Mn₄Li₃As₄ (#111) by r2SCAN meta-GGA -> unit cell volume 211.9 Å³, number of atoms in the cell 11
La2NiSiSe6 (P4/mmm) by DFT (PBEsol) -> cell volume V (10 atoms) 218.5 Å³
KWO2N (P4mm) by r²SCAN+rVV10 -> cell volume 65.90 Å³, number of atoms in the cell 5, volume per atom 13.18 Å³
Si₃C (#160) by MEAM (force field) (remark: doubtful: it relaxed to a cell whose proportions differ from the given one's by over 8%) -> unit-cell volume (hexagonal axes) 183.4 Å³, number of formula units Z 3
Pd₃Mg₂Sb (#164) by PET-OMAD-S (machine-learned potential) -> conventional cell volume 97.88 Å³, number of atoms in the cell 6
InLiP (#164) by DFT (PBEsol) -> volume of the unit cell (6 atoms) 123.4 Å³
MoMnS₃ (#11) by DFT (PBEsol) (remark: not the ground state) -> volume of the conventional unit cell (10 atoms) 168.4 Å³, volume per atom 16.84 Å³
CrCuAs₂S₆ (#5) by r²SCAN+rVV10 -> volume of the unit cell 400.2 Å³, number of atoms in the cell 20, volume per atom 20.01 Å³